Calculated properties

Sr5P2O2 (Pbcm) / r2SCAN / conventional cell volume (Z = 8) 1871 Å³
defect chalcopyrite ZnGa₂Te₄ / r2SCAN / unit cell volume 430.9 Å³ / number of formula units Z 2 / volume per atom 30.78 Å³
Ba15CaCu8O24 (C2) / r2SCAN+U / cell volume 1611 Å³ / number of formula units Z 2
SrThF₆ (#148) / r2SCAN / unit cell volume (hexagonal axes, 24 atoms) 605.4 Å³
SiPN₃ (#4) / r2SCAN+rVV10 / volume of the conventional unit cell (Z = 2) 110.8 Å³ / volume per atom 11.08 Å³
Y₃GaO₆ (#36) / HSEsol / unit cell volume 515.2 Å³ / number of formula units Z 4 / volume per atom 12.88 Å³
Ga₂Al₃BAs₆ (#156) / PBE / unit-cell volume 264.8 Å³ / number of formula units Z 1 / volume per atom 22.07 Å³
Hg2MgSeTe2 (Cm) / r2SCAN+rVV10 / cell volume (12 atoms) 385.2 Å³
MgZn₄HgSe₄Te₂ (#8) / SevenNet-l3i5 (machine-learned potential) / cell volume V 656.6 Å³ / number of atoms in the cell 24 / volume per atom 27.36 Å³
MgRh3 (Imm2) / r2SCAN / cell volume (Z = 2) 113.0 Å³ / volume per atom 14.12 Å³
Ag₂Al₅ (#12) / r2SCAN / unit cell volume (14 atoms) 227.8 Å³
PdPb₂ (#140) / OFR2 / unit cell volume (12 atoms) 276.5 Å³